When dicesium sulfide (Fm-3m) is calculated with revM11, the theoretical minimum vertical band gap is 6.733 eV.
We ran AK13 on Cd5OTe4 (I-4m2) (under 1.5 GPa pressure) and found that its theoretical minimum vertical band gap is 1.571 eV.